DFT results

## Dy2O2Te (I4/mmm), +0.75% biaxial strain in the (001) plane
GGA-PBE results
mean density of states in a window of roughly ±0.2 eV centred on E_F: 2.594 states/eV per atom
spin polarization ratio near the Fermi energy: -94.56 %
highest spin magnetic moment among all atomic sites: 4.736 Bohr magnetons
strain-induced change in total energy: 1.097 meV atom⁻¹
mean in-plane stress (negative in compression): 1.267 GPa

## MoWHfC₃ (P3m1)
revPBE results
remark: doubtful: it includes the strain energy of another functional's geometry
ΔE_f: -0.24 eV per atom